r²SCAN gives Na2LiTaS4 (#111) an average volume per atom of 36.1 Å3/atom. LDA predicts that GeSi7 (P3m1) has an average volume per atom of 20.0 Å3/atom.